DFT results

Rh7Si [Fm-3m, cubic] by PBEsol => cell volume V (32 atoms) 425.6 Å³
CsISO2 [Cm, monoclinic] by PBEsol => cell volume V (Z = 2) 260.0 Å³
Mn9O10 [Cm, monoclinic] by r2SCAN+U => cell volume V (Z = 2) 479.2 Å³
AlGa3O6 [Cm, monoclinic] by PBE => cell volume V (20 atoms) 212.0 Å³
Y5PtSe4 [I4/mmm, tetragonal] by r2SCAN => cell volume V (20 atoms) 484.0 Å³
Tb6As5 [C2/m, monoclinic] by r2SCAN => cell volume V 582.6 Å³, number of formula units Z 2
Pt2Li3AgH4 [C2, monoclinic] by PET-OMat-S (machine-learned potential) (remark: doubtful) => cell volume V 212.1 Å³, number of formula units Z 2, volume per atom 10.61 Å³
Ta5Ge3 [I4/mcm, tetragonal] by PET-OMat (a learned potential that was trained on PBE), at its own relaxed structure and not DFT's => cell volume V 537.9 Å³, number of atoms in the cell 32